DFT results

| crystal | space group | theory | result |
|---|---|---|---|
| SrZr4(AsO4)6 | #148 | r2SCAN | unit-cell volume (hexagonal axes) 1684 Å³; number of atoms in the cell 105 |
| BaGe3O4 | #190 | PET-OMat-S (machine-learned potential) | unit-cell volume 283.8 Å³; number of atoms in the cell 16; volume per atom 17.74 Å³ |